DFT results

Crystal, Symmetry, Functional, Remark, Result
monoclinic hafnium titanate (HfTiO4), P21, DFT-PBEsol, -, unit cell volume (12 atoms) 125.5 Å³
HfTaGa, P4/nmm, DFT-PBEsol, -, unit cell volume (Z = 2) 108.9 Å³
tetragonal Sr2NbO4, I4/mmm, MACE-MPA-0 (machine-learned potential), -, cell volume V (14 atoms) 210.0 Å³
cubic Li3Cd, Fm-3m, DFT-PBEsol, doubtful, conventional cell volume (16 atoms) 283.0 Å³; volume per atom 17.69 Å³
RbYS2, P63/mmc, DFT-r2SCAN, -, volume of the conventional unit cell 219.0 Å³; number of atoms in the cell 8
defect chalcopyrite mercury gallium telluride, -, r2SCAN+D3(BJ), -, cell volume (14 atoms) 445.6 Å³
SrTiGeO5, Cc, DFT-r2SCAN, -, unit-cell volume (Z = 4) 409.3 Å³
LaCoAl, C2/m, DFT-r2SCAN, -, cell volume V (Z = 4) 241.8 Å³; volume per atom 20.15 Å³